compound  symmetry  case  method  calculated band gap [eV]
tetragonal CaNSbSr2  P4/mmm, #123  -  HSE06  0.80
trigonal HfPtS8Sn2  P3m1, #156  +2.4% biaxial strain in the (0001) plane  TM  0.80
trigonal Ba2Sr7  P-3m1, #164  (0001) facet, 12.3 Å film  HSE06  0.00
monoclinic C17H15BrO  C2, #5  -  HSE06  4.81
MgTi5O10  P21  -  r2SCAN+U  0.65
orthorhombic BaInSb  Pnma, #62  -  r2SCAN+rVV10  0.00
tetragonal Cl5Hg2Pa  I4/mmm, #139  -  r2SCAN+rVV10  0.00
tetragonal MoTi  I4/mmm, #139  -  LDA  0.00